According to DFT-PBE, SnPbSi4Ge6 (C222) has a cell volume V of 596.4 Å³, a number of formula units Z of 2 and a volume per atom of 24.85 Å³.

According to MACE-MPA-0 (machine-learned potential), ScCuOTe (Pmm2, orthorhombic) (remark: doubtful: it relaxed to a cell whose proportions differ from the given one's by over 8%) has a unit-cell volume (4 atoms) of 74.74 Å³ and a volume per atom of 18.69 Å³.

According to AM05, Li2IrGa (F-43m, cubic) has a cell volume V (Z = 4) of 207.3 Å³.

At the DFT (LDA) level, NbMn2 (P6_3/mmc, hexagonal) shows a cell volume V of 149.7 Å³ and a number of atoms in the cell of 12.

At the r²SCAN+rVV10 level, NbMo2Re (Immm, orthorhombic) shows a cell volume (8 atoms) of 126.6 Å³.

At the DFT-r2SCAN level, Ba4ZnCd (P2/m) shows a conventional cell volume (6 atoms) of 273.0 Å³.

According to DFT-PBEsol, Ba2TaIrSe6 (Pnnm) has a unit cell volume (20 atoms) of 500.0 Å³.

At the DFT-PBEsol level, CsPbCl3 (Pnma) shows a unit-cell volume (20 atoms) of 646.5 Å³.

According to DFT-r2SCAN, ZnMoN2 (P63mc) has a unit-cell volume of 83.60 Å³ and a number of atoms in the cell of 8.

According to DFT-r2SCAN, LaSiBO5 (P3_1, trigonal) has a conventional cell volume of 277.0 Å³, a number of formula units Z of 3 and a volume per atom of 11.54 Å³.

At the DFT-HSE06 level, KCaVO4 (P2_1/c, monoclinic) shows a cell volume of 550.2 Å³ and a number of formula units Z of 4.

According to r²SCAN+rVV10, La3GeSe2 (Immm, orthorhombic) has a cell volume of 349.7 Å³, a number of formula units Z of 2 and a volume per atom of 29.14 Å³.

At the r²SCAN+rVV10 level, Na3Tl3SnCl8 (R-3m, rhombohedral) shows a unit cell volume (hexagonal axes, Z = 3) of 1271 Å³.

At the DFT-PBEsol level, Zr4Ag (I4/mmm, tetragonal) shows a volume of the unit cell of 210.7 Å³ and a number of atoms in the cell of 10.

At the DFT-PBEsol level, La2GaAl2Sn (Imm2) shows a volume of the unit cell (Z = 2) of 297.2 Å³ and a volume per atom of 24.77 Å³.

At the DFT-PBEsol level, PbTiO2S (P4mm, tetragonal) shows a cell volume V of 81.99 Å³ and a number of formula units Z of 1.